Calculated properties

HfTi3N4 in Pm-3m / r2SCAN / volume of the unit cell 80.90 Å³ / number of atoms in the cell 8
YK2O6Cl in Fm-3m / SCAN+rVV10 / volume of the unit cell 475.4 Å³ / number of formula units Z 4
FeBe4Al in F-43m / PBE / volume of the unit cell 215.5 Å³ / number of formula units Z 4 / volume per atom 8.980 Å³
BaS3 in Aea2 / PBEsol+D3(BJ) / volume of the unit cell 415.0 Å³ / number of formula units Z 4
La3Ni2 in Fmmm / r2SCAN / volume of the unit cell 520.1 Å³ / number of atoms in the cell 20
Al4Zn4Mg5 in I4/m / r2SCAN / volume of the unit cell 469.8 Å³ / number of formula units Z 2 / volume per atom 18.07 Å³
monoclinic zinc tungsten oxide / PET-OMat-S (machine-learned potential) / volume of the unit cell (Z = 2) 138.8 Å³
TaWC2 in P3m1 / PBEsol / volume of the unit cell 52.55 Å³ / number of atoms in the cell 4
B4As3N in P-43m / PBEsol / volume of the unit cell (8 atoms) 91.50 Å³
CdHg3Te4 in R3m / optB88-vdW / volume of the unit cell (hexagonal axes) 898.5 Å³ / number of formula units Z 3 / volume per atom 37.44 Å³
SnNiPd in P4/nmm / AM05 / volume of the unit cell 93.19 Å³ / number of atoms in the cell 6
CdHgSeTe in Pmm2 / PBE+D3(BJ) / volume of the unit cell 127.0 Å³ / number of formula units Z 1 / volume per atom 31.75 Å³
indium(III) phosphate (InPO4) in I41/amd / PBEsol / volume of the unit cell (24 atoms) 265.8 Å³
SnPd3Sb in Cm / r2SCAN / volume of the unit cell 191.2 Å³ / number of atoms in the cell 10
Zn6Se5S in P31m / r2SCAN / volume of the unit cell (12 atoms) 266.3 Å³
Rb2GeF2Cl4 in I4/mmm / r2SCAN / volume of the unit cell 456.9 Å³ / number of atoms in the cell 18